According to r²SCAN+rVV10, Li2MgSnTe4 [Pmn21] has a unit cell volume of 517.3 Å³ and a number of formula units Z of 2. According to r²SCAN+D3(BJ), In6S2Se2Te5 [C2/m] has a cell volume of 855.8 Å³, a number of formula units Z of 2 and a volume per atom of 28.53 Å³. At the r²SCAN+U level, Rb2PuO2Cl4 [No. 12] shows a cell volume V of 490.0 Å³ and a number of atoms in the cell of 18. At the DFT (PBEsol) level, Sc3CdC [Pm-3m] shows a unit cell volume (5 atoms) of 92.08 Å³ and a volume per atom of 18.42 Å³. At the vdW-DF-C09 level, InAlN2 [No. 156] shows a conventional cell volume (4 atoms) of 52.63 Å³ and a volume per atom of 13.16 Å³. At the AM05 level, TiCrRu5Ir [No. 38] shows a unit-cell volume (Z = 2) of 213.8 Å³. At the HSE06 hybrid DFT level, CdZrSn5O13 [No. 12] shows a unit cell volume of 999.2 Å³ and a number of formula units Z of 4. At the vdW-DF2 level, hexagonal diamond (carbon) shows a conventional cell volume of 23.52 Å³, a number of atoms in the cell of 4 and a volume per atom of 5.879 Å³. According to PET-OMat-S (machine-learned potential), BaSrHgSb2 [No. 36] has a unit cell volume of 724.7 Å³ and a number of formula units Z of 4. At the DFT (PBEsol) level, Ba3SiBr2 [No. 71] shows a volume of the conventional unit cell of 443.8 Å³ and a number of atoms in the cell of 12. According to r2SCAN meta-GGA, Hf2Ga3 [No. 139] has a unit cell volume of 177.5 Å³, a number of formula units Z of 2 and a volume per atom of 17.75 Å³. According to r2SCAN meta-GGA, PbNb2S6 [No. 162] has a cell volume of 216.1 Å³ and a number of formula units Z of 1. According to r2SCAN meta-GGA, zinc sulfate (ZnSO4) [No. 31] has a conventional cell volume (12 atoms) of 128.2 Å³. According to PET-OMAD-S (machine-learned potential), CaLa3Pd2Zn4 [No. 5] has a volume of the unit cell (20 atoms) of 438.0 Å³. According to HSE06+D3, Ga3W2S7 [No. 174] has a volume of the conventional unit cell (24 atoms) of 470.4 Å³. At the N12 level, Ca2AlVO6 [No. 225] shows a conventional cell volume (40 atoms) of 405.8 Å³. According to DFT (PBEsol), MnCo2AuN [P4/mmm] has a unit cell volume (Z = 1) of 55.62 Å³. At the r2SCAN meta-GGA level, CaIn2PbBr6 [No. 146] shows a unit-cell volume (hexagonal axes) of 1109 Å³ and a number of formula units Z of 3. According to DFT (PBEsol), Cd4SeS3 [No. 215] has a conventional cell volume (8 atoms) of 205.0 Å³. At the DFT (PBEsol) level, L12 TiZn3 [Pm-3m] shows a cell volume of 57.35 Å³ and a number of formula units Z of 1. At the r2SCAN meta-GGA level, Ba4In2P [I4/mmm] shows a cell volume V of 536.5 Å³ and a number of atoms in the cell of 14. According to r2SCAN meta-GGA, CuPt-ordered In2AsSb [R3m] has a unit cell volume (hexagonal axes) of 382.1 Å³ and a number of formula units Z of 3. According to DFT (PBEsol), GeSi5N8 [No. 166] has a conventional cell volume (hexagonal axes, 42 atoms) of 360.1 Å³. At the r2SCAN meta-GGA level, Ca3AsIBr2 [No. 123] shows a cell volume V (7 atoms) of 219.3 Å³. At the PET-OMat-S (machine-learned potential) level, MgCd2HgS4 [No. 121] shows a unit-cell volume of 408.4 Å³ and a number of formula units Z of 2. At the RPBE level, delafossite LaCuO2 shows a conventional cell volume (hexagonal axes, Z = 3) of 226.7 Å³. At the r²SCAN+U+rVV10 level, Ti2VO6 [C2/m] shows a unit cell volume (18 atoms) of 191.7 Å³ and a volume per atom of 10.65 Å³. According to DFT-LDA, Cd2Ge2PAs3 [C2] has a volume of the conventional unit cell of 380.8 Å³ and a number of atoms in the cell of 16. At the PET-OMat-S (machine-learned potential) level, ScInGaCoO6 [No. 146] shows a volume of the unit cell (hexagonal axes, 30 atoms) of 327.3 Å³ and a volume per atom of 10.91 Å³. At the r2SCAN meta-GGA level, SrCo2P2N [No. 139] shows a cell volume V of 160.4 Å³, a number of formula units Z of 2 and a volume per atom of 13.37 Å³. At the PET-OMAD-S (machine-learned potential) level, TiAl2Ru3 [No. 123] shows a cell volume (Z = 1) of 80.73 Å³. According to DFT (PBEsol), Mg2Cd3Te5 [No. 44] has a unit cell volume (20 atoms) of 672.6 Å³.